First-principles data

We ran r2SCAN+rVV10 on a SnSe2/MoSi2N4 heterobilayer and found that its areal binding energy is 15.9 meV/Å^2, its interlayer distance is 3.43 angstrom and its interface dipole energy is 0.121 eV.
We ran r2SCAN+rVV10 on a MgCl2/BiITe heterobilayer and found that its areal binding energy is 9.07 meV/Å^2, its interlayer distance is 3.64 angstrom and its interface dipole energy is -0.0791 eV.
We ran r2SCAN+rVV10 on an In2Se3-up/BiTeI heterobilayer and found that its areal binding energy is 11.08 meV/Å^2, its interlayer distance is 3.586 angstrom and its interface dipole energy is 0.069 eV.
We ran r2SCAN+rVV10 on a WTeSe/MoSSe heterobilayer and found that its areal binding energy is 17.6 meV/Å^2, its interlayer distance is 3.53 angstrom and its interface dipole energy is 0.0101 eV.
We ran r2SCAN+rVV10 on a HfNCl/ZrNI heterobilayer and found that its areal binding energy is 13.95 meV/Å^2, its interlayer distance is 3.575 angstrom and its interface dipole energy is -0.039 eV.
When an In2Se3-tet/WSe2 heterobilayer is calculated with r2SCAN+rVV10, the areal binding energy is 14.55 meV/Å^2, the interlayer distance is 3.522 angstrom and the interface dipole energy is 0.018 eV.
We ran r2SCAN+rVV10 on BiOBr on In2Se3-tet and found that its areal binding energy is 11.12 meV/Å^2 and its interlayer distance is 3.481 angstrom.
When an In2Se3-oct/GeH heterobilayer is calculated with r2SCAN+rVV10 (remark: unreliable, as it has next to no gap), the areal binding energy is 8.62 meV/Å^2, the interlayer distance is 2.68 angstrom and the interface dipole energy is 0.515 eV.
We ran r2SCAN+rVV10 on a PtSeS/MoSeS heterobilayer and found that its areal binding energy is 16.1 meV/Å^2, its interlayer distance is 3.33 angstrom and its interface dipole energy is 0.0379 eV.
We ran r2SCAN+rVV10 on WTe2 on WSeTe and found that its areal binding energy is 17.4 meV/Å^2, its interlayer distance is 3.92 angstrom and its interface dipole energy is 0.0364 eV.
We ran r2SCAN+rVV10 on a PbI2/HfNI heterobilayer and found that its areal binding energy is 11.15 meV/Å^2 and its interlayer distance is 3.806 angstrom.
When HgI2 on MoS2 is calculated with r2SCAN+rVV10, the areal binding energy is 11.45 meV/Å^2, the interlayer distance is 3.529 angstrom and the interface dipole energy is -0.031 eV.
We ran r2SCAN+rVV10 on PtO2 on PdS2 and found that its areal binding energy is 16.9 meV/Å^2, its interlayer distance is 2.84 angstrom and its interface dipole energy is 0.245 eV.
We ran r2SCAN+rVV10 on a SnSe2/MoxW1−xTe2 (x = 0.25) heterobilayer (remark: unreliable, as it has next to no gap) and found that its areal binding energy is 15.40 meV/Å^2, its interlayer distance is 3.684 angstrom and its interface dipole energy is 0.388 eV.
We ran r2SCAN+rVV10 on GaS on ZrNCl and found that its areal binding energy is 12.57 meV/Å^2, its interlayer distance is 3.38 angstrom and its interface dipole energy is 0.047 eV.
We ran r2SCAN+rVV10 on a MoxW1−xS2 (x = 0.25)/HfSe2 heterobilayer and found that its areal binding energy is 15.6 meV/Å^2, its interlayer distance is 3.44 angstrom and its interface dipole energy is -0.0243 eV.